Computed values

r2SCAN+rVV10 gives La2RhSi (space group R3m) a cohesive energy (E_coh) of 5.52 eV/atom and a ρ of 5.84 g/cm³.
r2SCAN+rVV10 gives Cs3BiU2S9 (space group P-3m1) a cohesive energy (E_coh) of 4.28 eV/atom, a ρ of 5.29 g/cm³ and a formation enthalpy with spin-orbit coupling of -1.302 eV/atom.
r2SCAN+rVV10 predicts that Y8CuAs3Te4 (space group R-3m) has a cohesive energy (E_coh) of 5.16 eV/atom, a ρ of 5.89 g/cm³ and a formation enthalpy with spin-orbit coupling of -1.527 eV/atom.
r²SCAN predicts that Li3UNp3S8 (space group R-3m) has a cohesive energy (E_coh) of 5.00 eV/atom, a ρ of 5.83 g/cm³ and a formation enthalpy with spin-orbit coupling of -1.815 eV/atom.
AFQMC predicts that AsSeCl (space group P3m1) has a cohesive energy (E_coh) of 2.694 eV/atom.
r²SCAN gives Na3Ba4Mg (space group P4/mmm) a cohesive energy (E_coh) of 1.65 eV/atom and a ρ of 2.67 g/cm³.
r2SCAN+rVV10 predicts that AgI2 (space group P-1) has a cohesive energy (E_coh) of 2.19 eV/atom, a ρ of 5.68 g/cm³ and a formation enthalpy with spin-orbit coupling of -0.159 eV/atom.